Compound & Symmetry & Functional & Unit cell volume [Å³] & Number of formula units Z \\
\hline
Pt₂SeS₃ & No. 164 & rev-vdW-DF2 & 226.7 & 2 \\